Q: What does DFT (r2SCAN) give for Ni2IrGe [P4/mmm]?
A: The magnetic moment is 0.2 μ_B/atom.

Task: estimate the r2SCANh result for Y2PtZrO6 [C2/m].
Answer: magnetic moment 0.0 μ_B/atom

Q: What does r2SCAN+U+rVV10 give for Cs2SrTiCl6 [Fm-3m]?
A: The magnetic moment is 0.0 μ_B/atom.

Q: What does SOGGA give for rock-salt CoO [Fm-3m] (+1.6% biaxial strain in the (110) plane) (remark: not the ground state)?
A: The magnetic moment is 1.3 μ_B/atom.

Task: estimate the r2SCAN+U result for Ca2Co3O8 [R-3m] (remark: the magnetic order is undecided).
Answer: magnetic moment 0.2 μ_B/atom

Q: What does DFT (LDA) give for VMn2Ge [P4/mmm] (+1.2% biaxial strain in the (100) plane)?
A: The magnetic moment is 0.2 μ_B/atom.

Q: What does TM give for MnPtPdNi5 [P4/mmm]?
A: The magnetic moment is 0.9 μ_B/atom.

Q: What does r2SCAN+U give for Sr2NbWO6 [Fm-3m]?
A: The magnetic moment is 0.0 μ_B/atom.